1. KTiS2 in R-3m, No. 166: r2SCAN C11 113 GPa, C12 29.0 GPa, C13 32.7 GPa, C33 116 GPa, C44 39.9 GPa, C14 14.9 GPa
2. Rb2K2IrO4 in C2/m, No. 12: r2SCAN C46 3.4 GPa